Computed values

Within r2SCAN, the rubidium sodium titanium fluoride RbNaTiF₆ (P312, No. 149) is found to have a V_zz(Rb) of -2.29 ×10²¹ V/m², a Rb quadrupolar asymmetry parameter η_Q of 0.00, an unsigned quadrupole coupling constant (QCC) of Rb of 7.40 MHz, a highest ν_NQR(Rb) of 3.70 MHz, a V_zz(Na) of 0.69 ×10²¹ V/m² and a Na quadrupolar asymmetry parameter η_Q of 0.00.

Within r2SCAN, the lanthanum rhodium palladium antimonide La₂RhPd₄Sb₃ (P4̄m2, No. 115) is found to have a reflectance at 450 nm of 40 %, a reflectance at 550 nm of 45 %, a reflectance at 633 nm of 47 % and a reflectance at 650 nm of 49 %.

Within HSE06, H in an interstitial position (Hᵢ) in lanthanum gallium telluride LaGaTe₂ (P2₁/m, No. 11) (remark: further charges may be stable) is found to have a (1-/1+) transition level above the valence band of 1.11 eV and a (1-/1+) transition level below the conduction band of 0.42 eV.

Within HSE06, a substitutional Ta impurity at the Hf site (Ta_Hf) in hafnium(IV) nitride (Hf₃N₄) (C2/m, No. 12) (Wyck. 4i, x/a = 0.23, y/b = 0, z/c = 0.73) (remark: further charges may be stable) is found to have a (0/1+) donor level above the valence band of 1.89 eV and a (0/1+) donor level below the conduction band of 0.00 eV.

Within r2SCAN, Sr2IrSi2 (C2/m) is found to have an imaginary part of the interband dielectric function at 0.5 eV of 20, an imaginary part of the interband dielectric function at 0.75 eV of 15, an imaginary part of the interband dielectric function at 1 eV of 15, an imaginary part of the interband dielectric function at 1.25 eV of 16, an imaginary part of the interband dielectric function at 1.5 eV of 16 and an imaginary part of the interband dielectric function at 2 eV of 12.

Within r2SCAN, amorphous (SiO₂)₀.₇₅₈(La₂O₃)₀.₁₈₆(B₂O₃)₀.₀₅₆ (remark: a learned potential made the glass) is found to have a static relative permittivity ε_r of 9.332.

the scandium gallium silicide ScGa₂Si (P4/mmm, No. 123) was studied in r2SCAN, where its Ga–Ga nearest-neighbor distance equals 2.80 Å and its nearest-neighbour Sc–Si distance equals 2.80 Å.

CsYMnI6 (P312) was studied in HSE06, where its largest unsigned sphere-projected magnetic moment among manganese sites equals 4.63 Bohr magnetons.

a SrHfO₃/SrHfₓSn₁₋ₓO₃ (x = 0.5) heterostructure, strained to LaScO₃ (001) was studied in a dielectric-dependent hybrid+SOC (remark: this method failed a lab check: barrier for electrons), where its conduction band step from SrHfO₃ to SrHf₀.₅Sn₀.₅O₃ equals 0.191 eV.

high-pressure monoclinic niobium trisulfide (for T = 300 K) was studied in r2SCAN+rVV10 (remark: metallic, and in good metals electrons carry most of the heat; the lattice part leaves out scattering by electrons, so may be too high), where its lattice thermal conductivity along the a axis equals 1.8 W m-1 K-1, its b-direction phonon thermal conductivity k_ph equals 18 W m-1 K-1 and its lattice thermal conductivity along the c axis equals 3.2 W m-1 K-1.

IrZn₄ intermetallic (I4/m, No. 87) was studied in r2SCAN, where its average interband ε₂ between 800 and 2500 nm equals 26.

ScTaPt₄Ga₂ intermetallic (P6̄m2, No. 187) (fixed ScTaNi₄Ga₂ cell) was studied in r2SCAN, where its average nearest-neighbor distance equals 2.470 Å and its average nearest-neighbor distance at the 11-coordinate Pt site equals 2.595 Å.

Within PBEsol, Al5PAs4 (R-3m) (+3.6% uniaxial strain along [0001]) is found to have a volume per atom of 18 Å³/atom.

Within r2SCAN, Cu₂TlSeS₂ (Cc, No. 9) is found to have a calculated energy gap including spin-orbit interaction of 0.00 eV.

The (101) facet of manganese scandium sulfide Mn₅Sc₂S₈ (I4̄m2, No. 119) was studied in r2SCAN (remark: may be polar), where its surface energy equals 0.7 J/m2.

Nd₂NCl₃ (Pbcn, No. 60) was studied in r2SCAN, where its bulk modulus K equals 56 GPa.

Within r2SCAN, Y4MgSn4 (Pnma) is found to have a Fermi-level DOS including spin-orbit effects of 0.51 per eV per atom.

Within WC, the cesium rubidium manganese oxide CsRb₂MnO₄ (I4̄, No. 82) is found to have a net magnetic moment μ of 0.2 Bohr magnetons per atom.

Zr₂Zn₂Al₃In intermetallic (Fmmm, No. 69) was studied in HSE06, where its volume per atom equals 18 Å³/atom.

a cubic TiIr₃(100) contact on cubic CdSe(100) was studied in r2SCAN+rVV10 with HSE06 band edges (remark: this method failed a lab check: a barrier's change between two metals on one substrate), where its n-type Schottky barrier equals -0.428 eV and its p-type Schottky barrier equals 1.82 eV.

Within HSE06+SOC, conduction-band electrons in strontium vanadium nitride Sr₂VN₃ (C2/c, No. 15) is found to have a maximum S²σ/τ at 300 K of 6.4 ×10¹⁰ W/(m K² s), a maximum S²σ/τ at 600 K of 16 ×10¹⁰ W/(m K² s) and a maximum S²σ/τ at 900 K of 25 ×10¹⁰ W/(m K² s).

an a-Hf₀.₇Si₀.₃O₁.₄₅N₀.₃₆/4H-SiC stack was studied in r2SCAN with hybrid band edges (remark: a learned potential made the glass), where its valence band discontinuity (hole barrier) equals 1.161 eV.

Within HISS, the strontium silver oxide SrAgO₂ (P4/mmm, No. 123) (+1.6% [001] uniaxial strain, lateral dimensions fixed) is found to have a wavenumber of the lowest-lying optical phonon at the Brillouin zone centre (negative if imaginary) of 104.7 cm-1.

Within r2SCAN, Pd₂ZrGa intermetallic (Fm3̄m, No. 225) is found to have a Ga 4p orbital occupancy per atom of 2.5 and an occupied Ga 4p band centre relative to E_F of -3.13 eV.